Q: What does r2SCAN+rVV10 with HSE06 band edges give for an orthorhombic SnWO₄(110)/cubic C(100) heterostructure, coincidence cell 3?
A: The barrier height for holes going from SnWO₄ to C is -0.355 eV and the barrier height for electrons going from C to SnWO₄ is -3.88 eV.

Task: estimate the r2SCAN+rVV10 with HSE06 band edges result for a monoclinic MgGeO₃(110)/monoclinic PrCuS₂(011) heterostructure (remark: 4f levels left out).
Answer: barrier height for holes going from MgGeO₃ to PrCuS₂ -3.19 eV and barrier height for electrons going from PrCuS₂ to MgGeO₃ -0.66 eV

Task: estimate the r2SCAN+rVV10 with HSE06 band edges result for an orthorhombic MoO₃(100)/tetragonal Pr₂O₂Te(102) heterostructure (remark: 4f levels left out).
Answer: barrier height for holes going from MoO₃ to Pr₂O₂Te -3.08 eV and barrier height for electrons going from Pr₂O₂Te to MoO₃ -2.13 eV

Q: What does r2SCAN+rVV10 with HSE06 band edges give for an orthorhombic ZnGeN₂(100)/hexagonal BN(0001) heterostructure?
A: The barrier height for holes going from ZnGeN₂ to BN is 0.12 eV and the barrier height for electrons going from BN to ZnGeN₂ is -2.13 eV.

Task: estimate the r2SCAN+rVV10 result for I-42d ZnSnP2(110) on I-42d CdSnP2(110) (remark: not checked against measurements).
Answer: barrier height for holes going from ZnSnP₂ to CdSnP₂ 0.05 eV and barrier height for electrons going from CdSnP₂ to ZnSnP₂ 0.51 eV

Q: What does r2SCAN+rVV10 with HSE06 band edges give for a chalcopyrite AgAlTe₂(110)/SiC(110) [F4̄3m] heterostructure?
A: The barrier height for holes going from AgAlTe₂ to SiC is 0.85 eV and the barrier height for electrons going from SiC to AgAlTe₂ is 0.59 eV.

Q: What does r2SCAN+rVV10 with HSE06 band edges give for P63mc BeO(11-20) on P-3m1 MgAl2C2(10-11)?
A: The barrier height for holes going from BeO to MgAl₂C₂ is -4.32 eV and the barrier height for electrons going from MgAl₂C₂ to BeO is 2.75 eV.

Q: What does r2SCAN+rVV10 with HSE06 band edges give for a tetragonal CuAlS₂(110)/orthorhombic Y₃TaO₇(100) heterostructure?
A: The barrier height for holes going from CuAlS₂ to Y₃TaO₇ is 1.27 eV and the barrier height for electrons going from Y₃TaO₇ to CuAlS₂ is -0.655 eV.